Computed values

Formula; Space group; Functional; ε∞; Refractive index; Linear birefringence; R (below Eg); Clamped-ion polarisability [Å³ per formula unit]
clinopyroxene CaCoSi₂O₆; -; HSE06 hybrid DFT; 3.01; 1.73; 0.033; 0.072; 10.6
Ag₆BiF₁₂; P-1; HSE06 hybrid DFT; 4.68; 2.16; 0.438; 0.135; 38.4
Ba2PO3N; Pnma; HSE06 hybrid DFT; 3.49; 1.87; 0.013; 0.091; 12.1
Na₂CdCl₄; Pbam; HSE06 hybrid DFT; 2.75; 1.66; 0.040; 0.061; 14.5